| compound | symmetry | case | theory | remark | highest Γ-point phonon frequency [cm^-1] |
|---|---|---|---|---|---|
| intermetallic CrMn$_2$Ru | No. 225 | - | PBEsol | doubtful; without LO-TO splitting | 232 |
| calcium copper aluminum oxide (Ca$_2$CuAlO$_5$) | No. 46 | - | r2SCAN | without LO-TO splitting | 774 |
| Ge$_4$SSe$_2$Te | No. 12 | - | r2SCAN | without LO-TO splitting | 181 |
| strontium bismuth oxide (Sr$_4$BiO$_6$) | No. 167 | - | r2SCAN | without LO-TO splitting | 519 |
| Mg3NCl2I | Pm | - | r2SCAN | without LO-TO splitting | 629 |
| Mg$_3$ZnSTe$_3$ | No. 160 | - | PBEsol | without LO-TO splitting | 297 |
| trimanganese silicide | No. 223 | - | r2SCAN | doubtful: the run may have ended in a false, metastable or unconverged electronic or spin state; without LO-TO splitting | 393 |
| BaAu2P4 | Fddd | +2% biaxial strain in the (010) plane | PET-MAD-S 1.6 (machine-learned potential) | without LO-TO splitting | 442 |
| indium tin antimonide (InSnSb) | No. 186 | under uniaxial strain of +2.4% in the [0001] direction | PBEsol | without LO-TO splitting | 135 |
| AlBN$_2$ | No. 26 | (100) biaxial strain, ε = -1.2% | PBEsol | without LO-TO splitting | 1037 |
| RbLuS2 | P63/mmc | - | LDA | without LO-TO splitting | 294 |
| BeCd3S4 | I-42m | - | r2SCAN | without LO-TO splitting | 486 |
| BaScSe2F | P4/mmm | - | r2SCAN | without LO-TO splitting | 357 |
| chromium carbide (Cr$_4$C$_5$) | No. 87 | - | r2SCAN | without LO-TO splitting | 690 |
| cadmium zinc selenide (Cd$_3$ZnSe$_4$) | No. 121 | - | PET-OMAD-S (machine-learned potential) | without LO-TO splitting | 205 |
| lanthanum palladium arsenide (LaPdAs$_2$) | No. 166 | - | PBEsol | without LO-TO splitting | 173 |
| Zn6TiO8 | Fm-3m | - | optPBE-vdW | without LO-TO splitting | 593 |
| intermetallic Ti$_3$Cu | No. 123 | - | PBEsol | without LO-TO splitting | 273 |
| Cd$_3$Sn$_3$S$_4$Se$_2$ | No. 156 | in the unit cell of Pb$_3$Sn$_3$S$_4$Se$_2$ | r2SCAN | doubtful: the cells may differ in a second way, such as a distortion that only some of them made, so their differences needn't come from the stated change; without LO-TO splitting | 221 |
| KSiO2H | Cmcm | - | SevenNet-0 (machine-learned potential) | doubtful: it relaxed to a cell whose proportions differ from the given one's by over 8%; without LO-TO splitting | 2065 |
| Ti5Co | Cmmm | - | MACE-MPA-0 (machine-learned potential) | without LO-TO splitting | 207 |
| nickel germanide (Ni$_7$Ge) | No. 187 | - | r2SCAN | doubtful; without LO-TO splitting | 299 |
| Hf3Pt2NiSi3 | P3m1 | - | PBEsol | without LO-TO splitting | 314 |
| K$_2$SeS | No. 186 | (0001) biaxial strain, ε = +4.5% | PBEsol | without LO-TO splitting | 357 |
| tungsten iron arsenide (W$_2$Fe$_3$As) | No. 194 | - | PET-OMat-S (machine-learned potential) | without LO-TO splitting | 408 |
| NbPtS$_3$Se | No. 156 | - | HSE06+D3(BJ) | without LO-TO splitting | 411 |
| cesium scandium indium bromide (Cs$_2$ScInBr$_6$) | No. 148 | - | PBEsol | without LO-TO splitting | 223 |
| intermetallic Mg$_3$MnNi$_2$ | No. 227 | - | r2SCAN | without LO-TO splitting | 304 |
| cesium terbium sulfide (CsTbS$_2$) | No. 194 | - | r2SCAN+rVV10 | without LO-TO splitting | 289 |
| NiZnSb | F-43m | - | r2SCAN | without LO-TO splitting | 210 |
| gallium tin oxide (Ga$_2$SnO$_4$) | No. 40 | - | r2SCAN | without LO-TO splitting | 798 |
| rubidium copper iodide (Rb$_3$CuI$_2$) | No. 71 | (001) biaxial strain, ε = +1.5% | SG4 | without LO-TO splitting | 73 |